DFT results

Formula & Symmetry & Case & Theory & Remark & Result \\
\hline
TiV$_2$CN$_2$ & Cm, #8 & - & PBEsol+DMFT & - & electronic heat capacity coefficient 11.892 mJ/(mol K²) \\
LaZrCo2Si2 & P-3m1 & -2% biaxial strain in the (0001) plane & PBEsol+DMFT & - & electronic heat capacity coefficient 16.458 mJ/(mol K²) \\
Li$_2$MnBr$_4$ & Cmmm, #65 & - & r2SCAN+U & - & C$_v$(50 K) 72.1 J/(mol K); C$_v$(100 K) 128.1 J/(mol K); C$_v$(200 K) 159.6 J/(mol K); C$_v$(298 K) 167.3 J/(mol K); C$_v$(600 K) 172.9 J/(mol K); C$_v$(1000 K) 174.3 J/(mol K) \\
Hf4ZrMn5 & P4/mmm & - & PBEsol+DMFT & - & electronic heat capacity coefficient 96.59 mJ/(mol K²) \\
PdUS4 & P2/m & - & r2SCAN+rVV10 & - & E_above_hull 149 meV/atom; cohesive energy (E$_{coh}$) 4.73 eV per atom; N(E$_F$) 0.45 per eV per atom; band value of the electronic specific heat coefficient 6.30 mJ/(mol K²); mass density 6.00 g/cm^3 \\
bulk Au$_5$Sn & - & - & r2SCAN & - & volume change on formation from the elements -4.27 %; energy of formation ΔE$_f$ -16.14 kJ/mol; formation energy relative to competing phases 21.0 kJ/mol \\
Ba6Pt2PI3 & C2/m & - & r2SCAN+rVV10 & - & E_above_hull 33 meV/atom; cohesive energy (E$_{coh}$) 4.20 eV per atom; N(E$_F$) 0.66 per eV per atom; band value of the electronic specific heat coefficient 18.8 mJ/(mol K²); mass density 5.82 g/cm^3; spin-orbit-corrected formation energy per atom -1.381 eV per atom \\
CrRu$_3$Ga$_2$ & P4/mmm, #123 & - & r2SCAN & - & E_above_hull 24 meV/atom; cohesive energy (E$_{coh}$) 4.91 eV per atom; N(E$_F$) 0.60 per eV per atom; band value of the electronic specific heat coefficient 8.52 mJ/(mol K²); mass density 10.27 g/cm^3 \\
full-Heusler ScPd$_2$Sn & - & - & r2SCAN & - & S$_{vib}$(50 K) 27.6 J/(mol K); S$_{vib}$(100 K) 70.0 J/(mol K); S$_{vib}$(200 K) 129.2 J/(mol K); S$_{vib}$(298 K) 166.8 J/(mol K); S$_{vib}$(600 K) 235.2 J/(mol K); S$_{vib}$(1000 K) 286.0 J/(mol K) \\
LaNiSn & Pnma, #62 & - & r2SCAN & - & C$_v$(50 K) 34.2 J/(mol K); C$_v$(100 K) 59.1 J/(mol K); C$_v$(200 K) 70.2 J/(mol K); C$_v$(298 K) 72.6 J/(mol K); C$_v$(600 K) 74.4 J/(mol K); C$_v$(1000 K) 74.7 J/(mol K) \\
La2ScIn & I4/mmm & - & r2SCAN & - & E_above_hull 79 meV/atom; cohesive energy (E$_{coh}$) 3.88 eV per atom; N(E$_F$) 0.98 per eV per atom; band value of the electronic specific heat coefficient 9.20 mJ/(mol K²); mass density 6.15 g/cm^3 \\
Sr$_2$AuBi & Fm$\bar{3}$m, #225 & - & PET-OMAD-S (machine-learned potential) & - & min. optical phonon freq. at Γ (imag. as negative) 37.14 cm⁻¹; average linear thermal expansion coefficient at 300 K 24.51 10⁻⁶/K; overall Grueneisen parameter (T = 300 K) 2.114; C$_p$ at 300 K 103.08 J/(mol K); third-law entropy at 298.15 K 216.40 J/(mol K) \\
GaAlSbAs & R3m, #160 & - & r2SCAN+rVV10 & - & E_above_hull 104 meV/atom; cohesive energy (E$_{coh}$) 3.46 eV per atom; N(E$_F$) 0.004 per eV per atom; band value of the electronic specific heat coefficient 0.04 mJ/(mol K²); mass density 4.72 g/cm^3; spin-orbit-corrected formation energy per atom -0.303 eV per atom \\
Rh4Zn3Ge & P4/mmm & - & r2SCAN, quasi-harmonic to first order, at constant pressure, with the electrons' part, if any & - & heat capacity at constant pressure at 300 K (r2SCAN) 194.4 J/(mol K) \\
Zr$_4$WC$_5$ & R$\bar{3}$m, #166 & - & r2SCAN & - & E_above_hull 57 meV/atom; cohesive energy (E$_{coh}$) 7.66 eV per atom; N(E$_F$) 0.24 per eV per atom; band value of the electronic specific heat coefficient 5.6 mJ/(mol K²); mass density 8.14 g/cm^3; spin-orbit-corrected formation energy per atom -0.773 eV per atom \\
non-crystalline (Al$_2$O$_3$)$_{0.561}$(GeO$_2$)$_{0.228}$(SiO$_2$)$_{0.146}$(B$_2$O$_3$)$_{0.065}$ & - & - & r2SCAN+rVV10 & a learned potential made the glass & S$_{vib}$ at T = 300 K 1.65 k_B per atom; zero-point vibrational energy 93.8 meV/atom \\